{"compound": "Ag2Ge3Br8", "space_group": "No. 12", "method": "r²SCAN+rVV10 shifted to the HSE06 gap", "long-wavelength refractive index": 2.42, "high-frequency relative permittivity": 5.85, "index of refraction at 589 nm": 2.60, "optical birefringence (λ → ∞)": 0.039, "double refraction for 589 nm light": 0.058, "Abbe number": 9.6}
{"compound": "PHSF2", "space_group": "No. 14", "method": "r²SCAN+rVV10 shifted to the HSE06 gap", "long-wavelength refractive index": 1.71, "high-frequency relative permittivity": 2.93, "index of refraction at 589 nm": 1.74, "optical birefringence (λ → ∞)": 0.206, "double refraction for 589 nm light": 0.226, "Abbe number": 33}
{"compound": "Bi4V2O11", "space_group": "No. 1", "method": "r²SCAN shifted to the HSE06 gap", "long-wavelength refractive index": 2.10, "high-frequency relative permittivity": 4.40, "index of refraction at 589 nm": 2.17, "optical birefringence (λ → ∞)": 0.089, "double refraction for 589 nm light": 0.100, "Abbe number": 21, "lab value": "Bi2VO5.5 (alloy): refractive index 2.42 (visible range, exact wavelength not stated; sol-gel film annealed at 650 C, spectroscopic ellipsometry)"}
{"compound": "C28H26N4S4", "space_group": "P-1", "method": "r²SCAN+rVV10 shifted to the HSE06 gap", "long-wavelength refractive index": 2.73, "high-frequency relative permittivity": 7.44, "optical birefringence (λ → ∞)": 2.314, "double refraction for 589 nm light": 2.014, "direct absorption onset at α = 1 μm⁻¹ [eV]": 1.21, "theoretical absorption onset energy minus bandgap [eV]": 0.01}
{"compound": "Cs2PoCl6", "space_group": "No. 225", "method": "r²SCAN+rVV10 shifted to the HSE06 gap", "long-wavelength refractive index": 1.93, "high-frequency relative permittivity": 3.73, "index of refraction at 589 nm": 2.00, "Abbe number": 18, "direct absorption onset at α = 1 μm⁻¹ [eV]": 4.26, "theoretical absorption onset energy minus bandgap [eV]": 0.23, "lab value": "refractive index 1.86 (cubic, at 589 nm)"}
{"compound": "1T-SnSe2", "space_group": "P-3m1", "method": "r²SCAN+rVV10 shifted to the HSE06 gap", "long-wavelength refractive index": 3.06, "high-frequency relative permittivity": 9.38, "index of refraction at 589 nm": 3.79, "optical birefringence (λ → ∞)": 0.073, "double refraction for 589 nm light": 0.469, "direct absorption onset at α = 1 μm⁻¹ [eV]": 1.86, "lab value": "refractive index 2.88 (at 589 nm, least principal value), electronic permittivity 9.4 (along c, infrared reflectivity), size of the birefringence 0.38 (CdI2 type, single crystal, at 1000 nm)"}
{"compound": "HgCrSbCl6", "space_group": "No. 149", "method": "r²SCAN+U+rVV10 shifted to the HSE06 gap", "long-wavelength refractive index": 2.01, "high-frequency relative permittivity": 4.04, "index of refraction at 589 nm": 2.35, "optical birefringence (λ → ∞)": 0.008, "double refraction for 589 nm light": 0.235, "direct absorption onset at α = 1 μm⁻¹ [eV]": 2.16}
{"compound": "Na3DyBi2Se6", "space_group": "No. 12", "method": "r²SCAN+rVV10 shifted to the HSE06 gap", "long-wavelength refractive index": 2.86, "high-frequency relative permittivity": 8.21, "index of refraction at 589 nm": 3.24, "optical birefringence (λ → ∞)": 0.237, "double refraction for 589 nm light": 0.375, "direct absorption onset at α = 1 μm⁻¹ [eV]": 2.89}
{"compound": "In2S3", "space_group": "Imm2", "method": "r²SCAN+rVV10 shifted to the HSE06 gap", "long-wavelength refractive index": 2.37, "high-frequency relative permittivity": 5.61, "index of refraction at 589 nm": 2.55, "optical birefringence (λ → ∞)": 0.071, "double refraction for 589 nm light": 0.058, "direct absorption onset at α = 1 μm⁻¹ [eV]": 2.12, "lab value": "In2S3 (β, I41/amd): electronic permittivity 6.5 (300 K, n-type); In2S3 (γ, P-3m1): refractive index 3.06 (300 K, As-doped)"}
{"compound": "La2CdCl8", "space_group": "C2/m", "method": "r²SCAN+rVV10 shifted to the HSE06 gap", "long-wavelength refractive index": 1.86, "high-frequency relative permittivity": 3.46, "index of refraction at 589 nm": 1.89, "optical birefringence (λ → ∞)": 0.094, "double refraction for 589 nm light": 0.101, "Abbe number": 36}
{"compound": "Rb3Ag2CaF9", "space_group": "P-3m1", "method": "r²SCAN shifted to the HSE06 gap", "long-wavelength refractive index": 2.82, "high-frequency relative permittivity": 7.97, "optical birefringence (λ → ∞)": 0.897, "double refraction for 589 nm light": 2.232, "direct absorption onset at α = 1 μm⁻¹ [eV]": 0.76, "theoretical absorption onset energy minus bandgap [eV]": 0.00}
{"compound": "FeTiRuO6", "space_group": "P-31c", "method": "r²SCAN+U shifted to the HSE06 gap", "long-wavelength refractive index": 2.77, "high-frequency relative permittivity": 7.69, "index of refraction at 589 nm": 3.17, "optical birefringence (λ → ∞)": 0.155, "double refraction for 589 nm light": 0.141, "direct absorption onset at α = 1 μm⁻¹ [eV]": 2.46}
{"compound": "SbPO4", "space_group": "No. 11", "method": "r²SCAN+rVV10 shifted to the HSE06 gap", "long-wavelength refractive index": 1.86, "high-frequency relative permittivity": 3.45, "index of refraction at 589 nm": 1.89, "optical birefringence (λ → ∞)": 0.108, "double refraction for 589 nm light": 0.119, "Abbe number": 38}
{"compound": "SnBS3", "space_group": "No. 14", "method": "r²SCAN+rVV10 shifted to the HSE06 gap", "long-wavelength refractive index": 2.72, "high-frequency relative permittivity": 7.40, "index of refraction at 589 nm": 2.99, "optical birefringence (λ → ∞)": 0.286, "double refraction for 589 nm light": 0.416, "direct absorption onset at α = 1 μm⁻¹ [eV]": 2.61}
{"compound": "AgIn(SO4)2", "space_group": "No. 148", "method": "r²SCAN shifted to the HSE06 gap", "long-wavelength refractive index": 1.71, "high-frequency relative permittivity": 2.93, "index of refraction at 589 nm": 1.73, "optical birefringence (λ → ∞)": 0.017, "double refraction for 589 nm light": 0.019, "Abbe number": 66}
{"compound": "LiBiMnF6", "space_group": "P-31c", "method": "r²SCAN+U shifted to the HSE06 gap", "long-wavelength refractive index": 1.63, "high-frequency relative permittivity": 2.65, "index of refraction at 589 nm": 1.65, "optical birefringence (λ → ∞)": 0.007, "double refraction for 589 nm light": 0.008, "Abbe number": 39}
{"compound": "C12H9BrClN3O4", "space_group": "No. 2", "method": "r²SCAN+rVV10 shifted to the HSE06 gap", "long-wavelength refractive index": 1.83, "high-frequency relative permittivity": 3.34, "index of refraction at 589 nm": 1.90, "optical birefringence (λ → ∞)": 0.306, "double refraction for 589 nm light": 0.374, "Abbe number": 13}
{"compound": "Cs2NaInCl6", "space_group": "No. 225", "method": "r²SCAN+rVV10 shifted to the HSE06 gap", "long-wavelength refractive index": 1.71, "high-frequency relative permittivity": 2.92, "index of refraction at 589 nm": 1.73, "Abbe number": 42, "direct absorption onset at α = 1 μm⁻¹ [eV]": 4.90, "theoretical absorption onset energy minus bandgap [eV]": 0.33}
{"compound": "CsTlOsCl6", "space_group": "No. 5", "method": "r²SCAN+rVV10 shifted to the HSE06 gap", "long-wavelength refractive index": 1.97, "high-frequency relative permittivity": 3.87, "optical birefringence (λ → ∞)": 0.257, "double refraction for 589 nm light": 1.173, "direct absorption onset at α = 1 μm⁻¹ [eV]": 1.45, "theoretical absorption onset energy minus bandgap [eV]": 0.03}
{"compound": "AuGeAs", "space_group": "No. 5", "method": "r²SCAN shifted to the HSE06 gap", "long-wavelength refractive index": 4.72, "high-frequency relative permittivity": 22.3, "index of refraction at 589 nm": 5.12, "optical birefringence (λ → ∞)": 1.586, "double refraction for 589 nm light": 1.122, "direct absorption onset at α = 1 μm⁻¹ [eV]": 0.77}
{"compound": "KMnW2O8", "space_group": "C2/m", "method": "r²SCAN+U shifted to the HSE06 gap", "long-wavelength refractive index": 1.82, "high-frequency relative permittivity": 3.31, "index of refraction at 589 nm": 1.86, "optical birefringence (λ → ∞)": 0.044, "double refraction for 589 nm light": 0.049, "Abbe number": 31}
{"compound": "Tl4Ce3YS8", "space_group": "R-3m", "method": "r²SCAN+rVV10 shifted to the HSE06 gap", "long-wavelength refractive index": 2.38, "high-frequency relative permittivity": 5.68, "index of refraction at 589 nm": 2.50, "optical birefringence (λ → ∞)": 0.013, "double refraction for 589 nm light": 0.003, "direct absorption onset at α = 1 μm⁻¹ [eV]": 2.51}
{"compound": "C20H18N8NiS4", "space_group": "No. 2", "method": "r²SCAN+rVV10 shifted to the HSE06 gap", "long-wavelength refractive index": 1.99, "high-frequency relative permittivity": 3.98, "index of refraction at 589 nm": 2.28, "optical birefringence (λ → ∞)": 0.509, "double refraction for 589 nm light": 0.849, "direct absorption onset at α = 1 μm⁻¹ [eV]": 2.14}
{"compound": "YBiWO6", "space_group": "No. 163", "method": "r²SCAN shifted to the HSE06 gap", "long-wavelength refractive index": 2.33, "high-frequency relative permittivity": 5.41, "index of refraction at 589 nm": 2.45, "optical birefringence (λ → ∞)": 0.065, "double refraction for 589 nm light": 0.057, "Abbe number": 14}
{"compound": "CaCo3(CO3)4", "space_group": "No. 1", "method": "r²SCAN+U shifted to the HSE06 gap", "long-wavelength refractive index": 1.75, "high-frequency relative permittivity": 3.05, "index of refraction at 589 nm": 1.77, "optical birefringence (λ → ∞)": 0.198, "double refraction for 589 nm light": 0.210, "Abbe number": 47}
{"compound": "C14H18Co2N2O14", "space_group": "No. 2", "method": "r²SCAN+U+rVV10 shifted to the HSE06 gap", "long-wavelength refractive index": 1.71, "high-frequency relative permittivity": 2.94, "index of refraction at 589 nm": 1.75, "optical birefringence (λ → ∞)": 0.140, "double refraction for 589 nm light": 0.163, "Abbe number": 26}
{"compound": "Mg2CoNb2O8", "space_group": "C2/c", "method": "r²SCAN+U shifted to the HSE06 gap", "long-wavelength refractive index": 2.09, "high-frequency relative permittivity": 4.37, "index of refraction at 589 nm": 2.15, "optical birefringence (λ → ∞)": 0.063, "double refraction for 589 nm light": 0.067, "Abbe number": 26}
{"compound": "C4H5AgN2", "space_group": "No. 14", "method": "r²SCAN+rVV10 shifted to the HSE06 gap", "long-wavelength refractive index": 1.85, "high-frequency relative permittivity": 3.41, "index of refraction at 589 nm": 1.89, "optical birefringence (λ → ∞)": 0.183, "double refraction for 589 nm light": 0.193, "Abbe number": 28}
{"compound": "LaBiIn2Se4", "space_group": "No. 10", "method": "r²SCAN+rVV10 shifted to the HSE06 gap", "long-wavelength refractive index": 3.77, "high-frequency relative permittivity": 14.2, "index of refraction at 589 nm": 4.71, "optical birefringence (λ → ∞)": 0.257, "double refraction for 589 nm light": 0.190, "direct absorption onset at α = 1 μm⁻¹ [eV]": 1.02}
{"compound": "AgBr5", "space_group": "P21/m", "method": "r²SCAN+rVV10 shifted to the HSE06 gap", "long-wavelength refractive index": 2.32, "high-frequency relative permittivity": 5.39, "index of refraction at 589 nm": 2.73, "optical birefringence (λ → ∞)": 0.941, "double refraction for 589 nm light": 1.443, "direct absorption onset at α = 1 μm⁻¹ [eV]": 2.67}
{"compound": "Sr2WO5", "space_group": "No. 15", "method": "r²SCAN shifted to the HSE06 gap", "long-wavelength refractive index": 2.03, "high-frequency relative permittivity": 4.14, "index of refraction at 589 nm": 2.09, "optical birefringence (λ → ∞)": 0.072, "double refraction for 589 nm light": 0.074, "Abbe number": 24}
{"compound": "CsBC3ClF9", "space_group": "P213", "method": "r²SCAN shifted to the HSE06 gap", "long-wavelength refractive index": 1.46, "high-frequency relative permittivity": 2.14, "index of refraction at 589 nm": 1.47, "Abbe number": 84, "direct absorption onset at α = 1 μm⁻¹ [eV]": 8.52, "theoretical absorption onset energy minus bandgap [eV]": 0.12}